r2SCAN meta-GGA gives La4CoCu3 (Pmm2) a total magnetic moment per formula unit of 0.35 μB.

revPBE gives SrBaRu2O6 (P4/mmm) a net moment per formula unit of 3.64 μB.

r2SCAN meta-GGA gives Sr2Rh2Zn (Immm) a magnetic moment of 0.00 μB/formula unit.

rev-vdW-DF2 gives MgV2Te4 (C2/m) (remark: another spin order may be lower) a total magnetic moment per formula unit of 4.00 μB.